tetragonal LuFeSi (space group P4/nmm); r2SCAN (remark: without LO-TO splitting); ω_max(Γ): 395 cm^-1